| compound | symmetry | functional | conventional cell volume [Å³] | number of formula units Z | volume per atom [Å³] |
|---|---|---|---|---|---|
| TaTi2Cr4Mo | Pmmm | HSE | 110.0 | 1 | 13.74 |